Calculations on LaTe2O5Br (space group I4/mmm) with r²SCAN+rVV10 yield an electron occupation of the 5p subshell per tellurium atom of 1.9, a centre of gravity of the occupied Te 5p states with respect to the top of the valence band of -4.76 eV, an electron occupation of the 4p subshell per bromine atom of 5.6, a centre of gravity of the occupied Br 4p states with respect to the top of the valence band of -1.02 eV, an electron occupation of the 2p subshell per oxygen atom of 4.9 and a centre of gravity of the occupied O 2p states with respect to the top of the valence band of -3.17 eV. With r²SCAN+rVV10, we obtain for GeH2I2 (space group C2/m) an electron occupation of the 4s subshell per germanium atom of 2.0, a centre of gravity of the occupied Ge 4s states with respect to the top of the valence band of -6.43 eV, an electron occupation of the 4p subshell per germanium atom of 1.9, an electron occupation of the 1s subshell per hydrogen atom of 1.0, a centre of gravity of the occupied H 1s states with respect to the top of the valence band of -4.97 eV and an electron occupation of the 5p subshell per iodine atom of 5.1. With r²SCAN, we obtain for LaAgOSe (space group P4/nmm) an electron occupation of the 4d subshell per silver atom of 9.8, a centre of gravity of the occupied Ag 4d states with respect to the top of the valence band of -3.75 eV, an electron occupation of the 5d subshell per lanthanum atom of 1.2, a centre of gravity of the occupied La 5d states with respect to the top of the valence band of -3.31 eV, an electron occupation of the 4f subshell per lanthanum atom of 0.2 and a centre of gravity of the occupied La 4f states with respect to the top of the valence band of -2.44 eV. With r²SCAN, we obtain for CaSn(OH)2Br2 (space group P3m1) an electron occupation of the 5s subshell per tin atom of 1.9, a centre of gravity of the occupied Sn 5s states with respect to the top of the valence band of -4.48 eV, an electron occupation of the 5p subshell per tin atom of 1.0, a centre of gravity of the occupied Sn 5p states with respect to the top of the valence band of -3.73 eV, an electron occupation of the 2p subshell per oxygen atom of 5.1 and a centre of gravity of the occupied O 2p states with respect to the top of the valence band of -3.90 eV. With r²SCAN, we obtain for BaCa3Si10O6N12 (space group P1) an electron occupation of the 2p subshell per nitrogen atom of 4.6 and a centre of gravity of the occupied N 2p states with respect to the top of the valence band of -3.77 eV. Calculations on CaPt2InSn (space group P2_1/m) with r²SCAN yield an electron occupation of the 5d subshell per platinum atom of 9.2, a Pt 5d-band center vs. E_F (occupied states) of -3.40 eV, an electron occupation of the 5s subshell per indium atom of 1.3, an In 5s-band center vs. E_F (occupied states) of -5.83 eV, an electron occupation of the 5p subshell per indium atom of 2.2 and an In 5p-band center vs. E_F (occupied states) of -3.19 eV. Calculations on Ti2VCo (space group P4/mmm) with r²SCAN yield an electron occupation of the 3d subshell per titanium atom of 3.0, a Ti 3d-band center vs. E_F (occupied states) of -1.88 eV, an electron occupation of the 3d subshell per vanadium atom of 3.9, a V 3d-band center vs. E_F (occupied states) of -1.66 eV, an electron occupation of the 3d subshell per cobalt atom of 7.8 and a Co 3d-band center vs. E_F (occupied states) of -2.51 eV. Calculations on LiGdP4O12 (space group C2/c) with r²SCAN yield an electron occupation of the 5d subshell per gadolinium atom of 1.1, a centre of gravity of the occupied Gd 5d states with respect to the top of the valence band of -3.19 eV, an electron occupation of the 4f subshell per gadolinium atom of 7.0, a centre of gravity of the occupied Gd 4f states with respect to the top of the valence band of -1.82 eV, an electron occupation of the 3p subshell per phosphorus atom of 1.1 and a centre of gravity of the occupied P 3p states with respect to the top of the valence band of -5.40 eV. Calculations on YCoNiP2 (space group I-4m2) with r²SCAN yield an electron occupation of the 4d subshell per yttrium atom of 2.4, an Y 4d-band center vs. E_F (occupied states) of -3.90 eV, an electron occupation of the 3d subshell per cobalt atom of 7.9, a Co 3d-band center vs. E_F (occupied states) of -2.60 eV, an electron occupation of the 3d subshell per nickel atom of 8.9 and a Ni 3d-band center vs. E_F (occupied states) of -2.94 eV. Calculations on C18H16MnN5O4 (space group P-1) with r²SCAN+rVV10 yield an electron occupation of the 2p subshell per nitrogen atom of 3.3, a centre of gravity of the occupied N 2p states with respect to the top of the valence band of -4.78 eV, an electron occupation of the 1s subshell per hydrogen atom of 0.7 and a centre of gravity of the occupied H 1s states with respect to the top of the valence band of -6.27 eV. With r²SCAN+rVV10, we obtain for C14H12CdN4O5S2 (space group C2/c) an electron occupation of the 4d subshell per cadmium atom of 10, a centre of gravity of the occupied Cd 4d states with respect to the top of the valence band of -6.80 eV, an electron occupation of the 2p subshell per carbon atom of 2.5, a centre of gravity of the occupied C 2p states with respect to the top of the valence band of -5.31 eV, an electron occupation of the 2p subshell per oxygen atom of 4.6 and a centre of gravity of the occupied O 2p states with respect to the top of the valence band of -4.76 eV. With r²SCAN+rVV10, we obtain for RbK2Tl2Cl5 (space group Immm) an electron occupation of the 6p subshell per thallium atom of 0.8, an electron occupation of the 3p subshell per chlorine atom of 5.7 and a centre of gravity of the occupied Cl 3p states with respect to the top of the valence band of -1.90 eV.